Crystal & Symmetry & Functional & Result \\
\hline
tetragonal La$_2$CoVO$_6$ & P4/mmm, tetragonal & PET-OMat-S (machine-learned potential) & unit cell volume 120.2 Å³; number of atoms in the cell 10 \\
orthorhombic Ti$_6$CuGa & Pmm2, orthorhombic & DFT-r2SCAN & conventional cell volume 257.8 Å³; number of formula units Z 2 \\
monoclinic FeCo$_2$ & P2$_1$/m, monoclinic & MEAM (force field) & unit-cell volume (6 atoms) 68.20 Å³; volume per atom 11.37 Å³ \\
Sr2SnO2SeS & Cm & DFT-PBEsol & unit cell volume 284.4 Å³; number of formula units Z 2 \\